Computed values

compound, symmetry, theory, remark, K/G, longitudinal speed of sound [km/s], speed of sound (transverse waves) [km/s], mean sound speed [km/s], θ_Debye [K], "κ_L,min [W/mK]"
HfNb₈, C2/m, r2SCAN, "metallic, and in good metals electrons carry most of the heat", 6.72, 4.60, 1.62, 1.84, 208, 0.63